Simulation summary

hexagonal molybdenum phosphide (10-10) on top of triclinic calcium pyrovanadate (101) by r2SCAN+rVV10 -> minimum distance across the interface d_min 1.65 Å, interface dipole potential 1.73 eV
Cmcm BaPd(010) on P63mc AlN(10-10) by r2SCAN+rVV10 -> minimum distance across the interface d_min 2.75 Å, interface dipole potential -2.08 eV
Fm-3m Cu(100) on P4/nmm PrOI(001) by r2SCAN+rVV10 -> minimum distance across the interface d_min 3.04 Å, interface dipole potential 1.00 eV
cubic gold(111) on top of cubic gallium phosphide (111)B by r2SCAN+rVV10 -> minimum distance across the interface d_min 2.37 Å, interface dipole potential -0.442 eV
cubic aluminum(100) on top of rhombohedral Ca₂AsI(10-14) by r2SCAN+rVV10 -> minimum distance across the interface d_min 2.77 Å, interface dipole potential 1.40 eV
cubic erbium antimonide (100) on top of orthorhombic magnesium orthosilicate (100) by r2SCAN+rVV10 -> minimum distance across the interface d_min 2.28 Å, interface dipole potential 1.75 eV
hexagonal tungsten carbide (10-10) on top of titanium dioxide (100) (P4₂/mnm) by r2SCAN+rVV10 -> minimum distance across the interface d_min 2.15 Å, interface dipole potential -0.557 eV
cubic titanium nitride (100) on top of tetragonal AgLaOS(001) by r2SCAN+rVV10 -> minimum distance across the interface d_min 2.26 Å, interface dipole potential -0.544 eV
cubic yttrium phosphide (100) on top of tetragonal tin(IV) fluoride (001) by r2SCAN+rVV10 -> minimum distance across the interface d_min 2.24 Å, interface dipole potential -2.90 eV
trigonal dititanium oxide (0001) on top of cubic zirconia(110) by r2SCAN+rVV10 -> minimum distance across the interface d_min 2.03 Å, interface dipole potential 2.64 eV
cubic SiC₂N₄(111) on top of hexagonal actinium bromide (10-10) by r2SCAN+rVV10 -> minimum distance across the interface d_min 2.29 Å
hexagonal Nb₄AlC₃(0001) on top of hexagonal cadmium sulfide (0001)A by r2SCAN+rVV10 -> minimum distance across the interface d_min 2.47 Å, interface dipole potential 0.340 eV
cubic Ti₃AlC(111) on top of silica(101) (I-42d) by r2SCAN+rVV10 -> minimum distance across the interface d_min 1.77 Å
P63/mcm Zr5Al3C(0001) on P63/mmc Hf(0001) by r2SCAN+rVV10 -> minimum distance across the interface d_min 2.22 Å
C2/c LiTa3O8(110) on P43212 SiO2(001) by r2SCAN+rVV10 -> minimum distance across the interface d_min 1.61 Å
rhombohedral praseodymium aluminate (01-12) on top of cubic strontium oxide (100) by r2SCAN+rVV10 -> minimum distance across the interface d_min 2.36 Å
cubic YMg(110) on top of cubic yttrium oxide (110) by r2SCAN+rVV10 -> minimum distance across the interface d_min 2.16 Å, interface dipole potential 2.61 eV
orthorhombic Ba₃P₄(100) on top of trigonal tellurium(10-10) by r2SCAN+rVV10 -> minimum distance across the interface d_min 2.47 Å
cubic YPt₂(111) on top of monoclinic niobium pentoxide (100) by r2SCAN+rVV10 -> minimum distance across the interface d_min 2.16 Å, interface dipole potential -1.20 eV
cubic gallium phosphide (110) on top of orthorhombic V₂MoO₈(010) by r2SCAN+rVV10 -> minimum distance across the interface d_min 1.63 Å
silica(001) (P4₁2₁2) on top of monoclinic gadolinium tantalate (11-1) by r2SCAN+rVV10 -> minimum distance across the interface d_min 1.65 Å
cubic niobium(100) on top of rhombohedral cadmium chloride (0001), fit 2 by r2SCAN+rVV10 -> minimum distance across the interface d_min 2.53 Å, interface dipole potential -0.963 eV
cubic neodymium monosulfide (100) on top of tetragonal strontium orthotitanate (001), fit 2 by r2SCAN+rVV10 -> minimum distance across the interface d_min 2.25 Å, interface dipole potential 0.859 eV
tantalum nitride (11-20) (P-62m) on top of hexagonal PtSn(10-11) by r2SCAN+rVV10 -> minimum distance across the interface d_min 2.11 Å
cubic boron phosphide (110) on top of cubic lead titanate (110) by r2SCAN+rVV10 -> minimum distance across the interface d_min 1.42 Å, interface dipole potential 2.06 eV
hexagonal terbium(10-10) on top of cubic praseodymium(III) oxide (100) by r2SCAN+rVV10 -> minimum distance across the interface d_min 2.15 Å, interface dipole potential 4.55 eV
Fm-3m HfN(100) on I4/mmm K2HgO2(001) by r2SCAN+rVV10 -> minimum distance across the interface d_min 1.84 Å, interface dipole potential 0.422 eV
Pm-3m SmRh(110) on Fm-3m SrO(100) by r2SCAN+rVV10 -> minimum distance across the interface d_min 2.39 Å
Fm-3m CaF2(111) on F-43m BAs(111)B, fit 2 by r2SCAN+rVV10 -> minimum distance across the interface d_min 3.14 Å
I4/mmm Ca4Sb2O(001) on I-42d SiO2(001) by r2SCAN+rVV10 -> minimum distance across the interface d_min 2.12 Å, interface dipole potential -2.58 eV
cubic sodium(110) on top of hafnium oxide (011) (Pbca) by r2SCAN+rVV10 -> minimum distance across the interface d_min 2.23 Å, interface dipole potential 0.13 eV
hexagonal molybdenum diselenide (0001) on top of orthorhombic indium phosphate (001) by r2SCAN+rVV10 -> minimum distance across the interface d_min 2.77 Å